DFT results

formula & symmetry & theory & ħω_p,a [eV] & plasma energy along the b direction [eV] & c-axis plasma frequency [eV] & ω$_p$ (maximum over directions) [eV] \\
\hline
Pb$_2$TlSe$_3$ & No. 71 & r2SCAN+rVV10 & 2.54 & 3.66 & 2.65 & 3.66 \\